Calculated properties

rev-vdW-DF2 gives ordered In0.5Ga0.5Se (Cm) a unit-cell volume (32 atoms) of 873.1 Å³.
r2SCAN+rVV10 predicts that Fe3CoRh2 (P-3m1) has a unit-cell volume of 76.14 Å³ and a number of atoms in the cell of 6.
DFT-r2SCAN predicts that cubic SrTiO3 (Pm-3m) has a unit-cell volume (Z = 1) of 59.64 Å³.
r2SCAN+rVV10 gives theta-TaN (P-6m2) a unit-cell volume of 21.40 Å³ and a number of formula units Z of 1.